Crystal, Symmetry, Functional, Result
SrPd2As2, I4/mmm, DFT-r2SCAN, "ħω_p (intraband, unscreened) 3.89 eV; minimum unscreened plasma energy over polarizations 2.43 eV; lowest plasmon excitation energy 12.67 eV; −Re(ε)/Im(ε) at a wavelength of 633 nm 0.31; fraction of incident sunlight absorbed by an opaque specimen 43 %; T_vis of a 10 nm film 41 %"
LaNiRhSnSb, P4/nmm, DFT-r2SCAN, "ħω_p (intraband, unscreened) 3.45 eV; minimum unscreened plasma energy over polarizations 3.01 eV; lowest plasmon excitation energy 13.95 eV; −Re(ε)/Im(ε) at a wavelength of 633 nm 0.11; fraction of incident sunlight absorbed by an opaque specimen 45 %; T_vis of a 10 nm film 29 %"
Y5BTe4, I4, r2SCAN+rVV10, "ħω_p (intraband, unscreened) 3.27 eV; minimum unscreened plasma energy over polarizations 3.02 eV; lowest plasmon excitation energy 1.13 eV; width of the transparency window above the plasmon 0.00 eV; fraction of incident sunlight absorbed by an opaque specimen 65 %; T_vis of a 10 nm film 54 %"
Ca4PtCu, C2/c, DFT-r2SCAN, "ħω_p (intraband, unscreened) 3.02 eV; minimum unscreened plasma energy over polarizations 2.56 eV; lowest plasmon excitation energy 9.28 eV; −Re(ε)/Im(ε) at a wavelength of 633 nm 1.3; fraction of incident sunlight absorbed by an opaque specimen 32 %; T_vis of a 10 nm film 52 %"
Mg5RhCu, Cmcm, DFT-r2SCAN, "ħω_p (intraband, unscreened) 5.48 eV; minimum unscreened plasma energy over polarizations 4.56 eV; lowest plasmon excitation energy 11.56 eV; −Re(ε)/Im(ε) at a wavelength of 633 nm 0.68; fraction of incident sunlight absorbed by an opaque specimen 28 %; T_vis of a 10 nm film 29 %"
Ag4GaTe5, I4/m, r2SCAN+rVV10, "ħω_p (intraband, unscreened) 4.58 eV; minimum unscreened plasma energy over polarizations 4.38 eV; lowest plasmon excitation energy 15.00 eV; −Re(ε)/Im(ε) at a wavelength of 633 nm 0.15; fraction of incident sunlight absorbed by an opaque specimen 40 %; T_vis of a 10 nm film 44 %"
Mg3Rh2, I4/mmm, DFT-r2SCAN, "ħω_p (intraband, unscreened) 5.63 eV; minimum unscreened plasma energy over polarizations 5.57 eV; lowest plasmon excitation energy 14.63 eV; −Re(ε)/Im(ε) at a wavelength of 633 nm 0.40; fraction of incident sunlight absorbed by an opaque specimen 38 %; T_vis of a 10 nm film 33 %"
La2Zn7Ge, P-4m2, DFT-r2SCAN, "ħω_p (intraband, unscreened) 4.45 eV; minimum unscreened plasma energy over polarizations 3.43 eV; lowest plasmon excitation energy 13.01 eV; −Re(ε)/Im(ε) at a wavelength of 633 nm 0.15; fraction of incident sunlight absorbed by an opaque specimen 38 %; T_vis of a 10 nm film 22 %"